r2SCAN meta-GGA predicts that CsNbCl6 (space group R-3) (at 6 GPa) has a lowest optical phonon frequency at Γ (imaginary shown as negative) of 79.29 cm^-1.
r2SCAN meta-GGA predicts that L12 TiNi3 (space group Pm-3m) has a lowest optical phonon frequency at Γ (imaginary shown as negative) of 204.6 cm^-1.
PBEsol+D3(BJ)-ATM gives PuB12 (space group Fm-3m) a lowest optical phonon frequency at Γ (imaginary shown as negative) of 243.3 cm^-1.
rVV10 predicts that HfTiSe2Te2 (space group Pm) (+1.5% biaxial strain in the (100) plane, other dimensions held) has a lowest optical phonon frequency at Γ (imaginary shown as negative) of 55.68 cm^-1.
PET-OMAD-S (machine-learned potential) predicts that TaIrCuAl (space group F-43m) has a lowest optical phonon frequency at Γ (imaginary shown as negative) of 79.28 cm^-1.
DFT (PBEsol) gives Y2Ru2Zn (space group Immm) a lowest optical phonon frequency at Γ (imaginary shown as negative) of 113.3 cm^-1.
HSE06 hybrid DFT predicts that Zr2AgAl (space group P4/mmm) (+0.5% uniaxial deformation along [110]) has a lowest optical phonon frequency at Γ (imaginary shown as negative) of 112.2 cm^-1.
PET-OMat-S (machine-learned potential) gives PtCd5 (space group P-62m) a lowest optical phonon frequency at Γ (imaginary shown as negative) of 58.61 cm^-1.